Simulation summary

We ran HSE06 hybrid DFT on Ta2W3Mo2 in R-3m and found that its cell volume (hexagonal axes, 21 atoms) is 340.0 Å³. When tetragonal NbInO2F in P4mm, #99 is calculated with r2SCAN meta-GGA, the cell volume is 142.1 Å³, the number of formula units Z is 2 and the volume per atom is 14.21 Å³. We ran r²SCAN+U on triclinic V25O32 in P1, #1 and found that its cell volume is 595.6 Å³ and its number of formula units Z is 1. We ran MACE-MPA-0 (machine-learned potential) on 4H-SiC in P63mc, #186 and found that its cell volume (Z = 4) is 84.64 Å³. We ran r²SCAN+rVV10 on C10H16N4O9Pb in P-1 and found that its cell volume is 744.8 Å³, its number of atoms in the cell is 80 and its volume per atom is 9.310 Å³. When monoclinic Sn3Rh7 in C2/m, #12 is calculated with GGA-PBEsol, the cell volume (Z = 2) is 306.6 Å³. When tetragonal Zn3Li4S5 in I-4m2, #119 is calculated with r2SCAN meta-GGA, the cell volume (Z = 6) is 1248 Å³. We ran r²SCAN+U on MnGe(BO3)2 in P312 and found that its cell volume (Z = 1) is 93.30 Å³. We ran BLYP on MgCaSiO4 olivine and found that its cell volume (28 atoms) is 357.8 Å³. We ran MACE-MPA-0 (machine-learned potential) on tetragonal Al4CuIr in P4/mmm, #123 and found that its cell volume is 100.4 Å³ and its number of atoms in the cell is 6. We ran GGA-PBE on tetragonal Hg2SnCdTe4 in P4/mmm, #123 and found that its cell volume (8 atoms) is 242.0 Å³. When Mn3Fe3Sn2 in P4mm is calculated with LAK (remark: doubtful), the cell volume is 130.6 Å³ and the number of formula units Z is 1. We ran r²SCAN+U on tetragonal FeO in I4/mmm, #139 and found that its cell volume is 41.52 Å³, its number of atoms in the cell is 4 and its volume per atom is 10.38 Å³. When cubic Re3Ta in Pm-3n, #223 is calculated with GGA-PBE, the cell volume is 127.9 Å³ and the number of formula units Z is 2. When tetragonal InPt7Ge2 in I4/mmm, #139 is calculated with r2SCAN meta-GGA, the cell volume (20 atoms) is 327.8 Å³. When orthorhombic ZnNiPtTi in F222, #22 is calculated with DFT-LDA, the cell volume (Z = 4) is 207.9 Å³. When Sr4Se3 in R-3m is calculated with r²SCAN+rVV10, the cell volume (hexagonal axes) is 721.1 Å³ and the number of formula units Z is 3. When rhombohedral NaTi2As3O12 in R-3, #148 is calculated with r2SCAN meta-GGA, the cell volume (hexagonal axes, Z = 6) is 1512 Å³. When CuHg2ScSe4 in Cm is calculated with PET-OMAD-S (machine-learned potential), the cell volume (16 atoms) is 413.4 Å³. When trigonal CdRbSbBr6 in P312, #149 is calculated with OFR2, the cell volume (9 atoms) is 328.5 Å³. We ran r²SCAN+SOC on tetragonal InMo3 in P4/mmm, #123 and found that its cell volume is 68.03 Å³ and its number of formula units Z is 1. We ran DFT-LDA on rock-salt HgS and found that its cell volume is 158.9 Å³, its number of formula units Z is 4 and its volume per atom is 19.86 Å³. We ran DFT-LDA on cubic AuO2 in Fm-3m, #225 and found that its cell volume is 133.1 Å³ and its number of atoms in the cell is 12. We ran PET-MAD-S 1.6+D3(BJ) (machine-learned potential) on monoclinic SnCs2GeF2Br4 in Pm, #6 and found that its cell volume is 299.2 Å³ and its number of formula units Z is 1.